Computed values

r2SCAN+rVV10 predicts that monoclinic La4Br5Cl (space group C2/m) has an average volume per atom of 30.8 Å³ per atom.